Simulation summary

Q: What does r²SCAN give for AuBiLi2 [No. 216]?
A: The bulk modulus is 53 GPa.

Task: estimate the r²SCAN result for CGd2IN3 [No. 65].
Answer: bulk modulus 86 GPa

Task: estimate the r²SCAN result for BiO6SnTa [No. 163].
Answer: bulk modulus 146 GPa

Q: What does r²SCAN give for DyMgSn [I4/mmm]?
A: The bulk modulus is 62 GPa.

Task: estimate the r²SCAN result for Mg2PdAu [Fm-3m].
Answer: bulk modulus 100 GPa

Q: What does r2SCAN+U give for FLi2NiO2 [No. 12]?
A: The bulk modulus is 115 GPa.

Q: What does r²SCAN give for La2P4PdRh3 [No. 115]?
A: The bulk modulus is 153 GPa.

Task: estimate the r²SCAN result for C3Ta2V [No. 12].
Answer: bulk modulus 296 GPa

Task: estimate the r2SCAN+rVV10 result for La3IrBiO [P21/m].
Answer: bulk modulus 55 GPa

Q: What does r²SCAN give for Al5Mn3 [No. 123]?
A: The bulk modulus is 111 GPa.

Task: estimate the MACE-MPA-0 (machine-learned potential) result for Ca4Se3Sr2Te3 [No. 12].
Answer: bulk modulus 38 GPa

Q: What does r2SCAN+rVV10 give for PbHgZn5In8Se20 [I-4]?
A: The bulk modulus is 38 GPa.